Simulation summary

When triclinic Sn₃InLiCs₄ (space group P1) is calculated with r2SCAN meta-GGA, the net moment is 0.00 μB/atom.

We ran DFT (PBEsol) on CrPt6Cu (space group Fm-3m) (at 4 GPa) (remark: doubtful) and found that its net moment is 0.26 μB/atom.

We ran r²SCAN+U on monoclinic TiMnLi₄O₆ (space group C2) and found that its net moment is 0.25 μB/atom.

We ran DFT (PBEsol) on the triclinic copper(II) tantalate (100) surface (space group P1̄) (10.9 Å thick) (remark: not the ground state) and found that its net moment is 0.11 μB/atom.

We ran r2SCAN meta-GGA on tetragonal Ga₃CuV₄ (space group P4̄m2) and found that its net moment is 0.00 μB/atom.

When orthorhombic Mn₂BO₃F (space group Pnma) is calculated with r²SCAN+U, the net moment is 0.00 μB/atom.

When ZrMnO4 (space group P21/c) (at 3 GPa) is calculated with HSE06 hybrid DFT, the net moment is 0.00 μB/atom.

We ran r²SCAN+U on monoclinic CuAc₄O₇ (space group C2/m) and found that its net moment is 0.00 μB/atom.

When ScZrCoZn (space group P4mm) (+3% shear strain between [001] and [100]) is calculated with PBEsol+SOC, the net moment is 0.14 μB/atom.

When P3-VNaS₂ (-1% [112̄0] uniaxial strain) is calculated with r2SCAN meta-GGA (remark: not the ground state), the net moment is 0.50 μB/atom.

We ran r²SCAN+rVV10 on monoclinic C₁₄H₁₂F₂MnO₆ (space group P2₁/c) and found that its net moment is 0.00 μB/atom.

When hexagonal MnTi₆Te₂ (space group P6̄2m) is calculated with r2SCAN meta-GGA, the net moment is 0.31 μB/atom.